First-principles data

AlScYN3 (P3m1, #156) / B1WC / computed widest gap near the Fermi level 1.041 eV / computed gap between filled and empty levels 1.041 eV
SnCuIrZr (F-43m, #216) / HSE / computed least direct gap 1.51 eV / computed band gap with spin-orbit coupling 0.78 eV / computed least direct gap with spin-orbit coupling 1.50 eV